Computed values

Hf2ZrGeO8 in Pmm2 / MACE-MPA-0 (machine-learned potential) / unit cell volume: 135.5 Å³ / number of atoms in the cell: 12
Mg3Au4Al7 in C2/m / r²SCAN / unit cell volume (Z = 2): 499.2 Å³
hexagonal Mn3Ge in P63/mmc / r²SCAN / unit cell volume (8 atoms): 113.2 Å³ / volume per atom: 14.15 Å³
Sr2TiNbO6 in I4/m / MACE-MPA-0 (machine-learned potential) / unit cell volume: 258.2 Å³ / number of atoms in the cell: 20
Ta2HfS2Se4 in P3m1 / rev-vdW-DF2 / unit cell volume (Z = 1): 203.5 Å³
Sr4Hg3Ga in Pmm2 / HSE06 / unit cell volume: 268.3 Å³ / number of atoms in the cell: 8
MgZnSSe in P3m1 / GGA-PBEsol / unit cell volume: 90.16 Å³ / number of formula units Z: 1
In3GaSe4 in I-42m / PET-OMAD-S (machine-learned potential) / unit cell volume: 408.4 Å³ / number of formula units Z: 2